compound	symmetry	method	remark	result
Th3N4	I-43d, #220	r²SCAN+rVV10	-	cell volume 441.0 Å³; number of formula units Z 4
BaI2	Fm-3m, #225	r²SCAN	-	cell volume V 576.8 Å³; number of formula units Z 4
TlHf2C MAX phase	-	r²SCAN	-	cell volume V 142.0 Å³; number of atoms in the cell 8
orthorhombic ZrCaO3	-	revPBE+D3	-	conventional cell volume 257.4 Å³; number of formula units Z 4
Ni2SeO	P4/mmm, #123	LAK	doubtful	cell volume V (Z = 1) 55.55 Å³
WNi	Pmm2, #25	LDA	-	volume of the conventional unit cell (Z = 3) 76.73 Å³
SnInCu6	P4/mmm, #123	PBE	-	conventional cell volume 116.3 Å³; number of atoms in the cell 8
InGa3NAs3	Pm	MACE-MPA-0 (machine-learned potential)	-	unit cell volume 171.7 Å³; number of formula units Z 1
Zn3TeS2	Cc, #9	r²SCAN+rVV10	-	unit cell volume 527.5 Å³; number of atoms in the cell 24
orthorhombic Sb2Se3	Pnma	vdW-DF2	-	cell volume 657.2 Å³; number of formula units Z 4
AlSb	F-43m, #216	MACE-MPA-0 (machine-learned potential)	-	unit cell volume (8 atoms) 239.3 Å³
cubic TiS2	-	PBEsol	-	unit cell volume (48 atoms) 890.6 Å³
BiCsGeS4	P21/c, #14	vdW-DF2	-	volume of the unit cell 900.5 Å³; number of atoms in the cell 28; volume per atom 32.16 Å³
NaAsSe3	C2/m	HSE06	-	unit cell volume (20 atoms) 564.5 Å³
Sc6HfZr	Pmm2	HSE06	-	conventional cell volume 195.1 Å³; number of formula units Z 1
VNb2Se2S4	P3m1, #156	r²SCAN+rVV10	-	unit cell volume (9 atoms) 185.7 Å³
Sc2CuInO4	P-6m2, #187	PBE	-	unit-cell volume 111.0 Å³; number of atoms in the cell 8
Ti2AlCuO6	R3, #146	rigid-ion Morse (force field)	-	cell volume (hexagonal axes, Z = 3) 285.0 Å³
Pb2F3	P21/m, #11	r²SCAN+rVV10	-	unit cell volume 1387 Å³; number of atoms in the cell 80
C15 ScAl2	Fd-3m	B3LYP	-	conventional cell volume (Z = 8) 438.2 Å³
Cu7LuO12	Im-3, #204	r²SCAN+U	-	cell volume V 376.8 Å³; number of atoms in the cell 40; volume per atom 9.420 Å³
GeSi2O6	C222, #21	vdW-DF-cx	-	unit cell volume (18 atoms) 264.6 Å³
Cd3S2Te	Cmc21, #36	r²SCAN-L	-	volume of the unit cell 684.9 Å³; number of formula units Z 4
Cr4GeS8	F-43m, #216	r²SCAN	-	volume of the conventional unit cell 960.4 Å³; number of formula units Z 4
monoclinic CoGe	-	PBE	-	unit cell volume (16 atoms) 214.1 Å³
Be2GeO4	I-42d, #122	HSE06	-	cell volume V (Z = 4) 241.9 Å³
AlZnScO4	R3m, #160	MACE-MPA-0 (machine-learned potential)	-	unit cell volume (hexagonal axes, Z = 3) 234.0 Å³; volume per atom 11.14 Å³
SnTlCs	P-43m, #215	r²SCAN	-	cell volume V 574.6 Å³; number of formula units Z 4
InTe3	Cmcm, #63	r²SCAN+rVV10	-	conventional cell volume 491.4 Å³; number of atoms in the cell 16; volume per atom 30.71 Å³
V3HfSi2C2	P3m1, #156	PET-OMat-S (machine-learned potential)	-	volume of the unit cell (Z = 1) 99.10 Å³
In5P2As3	I-4m2, #119	r²SCAN	-	unit cell volume 547.3 Å³; number of formula units Z 2
MoPbO4	I41/amd, #141	r²SCAN	-	cell volume V 411.1 Å³; number of atoms in the cell 24